First-principles data

LaRhPtGa2 (P4/nmm) / r2SCAN / interband imaginary permittivity ε″ at 0.5 eV: 50 / interband imaginary permittivity ε″ at 0.75 eV: 47 / interband imaginary permittivity ε″ at 1 eV: 45 / interband imaginary permittivity ε″ at 1.25 eV: 34 / interband imaginary permittivity ε″ at 1.5 eV: 24 / interband imaginary permittivity ε″ at 2 eV: 16
Sc4AlC2Bi (P-6m2) / r2SCAN / interband imaginary permittivity ε″ at 3 eV: 8.3 / interband imaginary permittivity ε″ at 5 eV: 7.8
Ta4Ru5Al (P4/mmm) / r2SCAN / interband imaginary permittivity ε″ at 0.5 eV: 76 / interband imaginary permittivity ε″ at 0.75 eV: 52 / interband imaginary permittivity ε″ at 1 eV: 26 / interband imaginary permittivity ε″ at 1.25 eV: 22 / interband imaginary permittivity ε″ at 1.5 eV: 20 / interband imaginary permittivity ε″ at 2 eV: 21
La6ON5 (C2/m) / r2SCAN / interband imaginary permittivity ε″ at 3 eV: 3.0 / interband imaginary permittivity ε″ at 5 eV: 5.5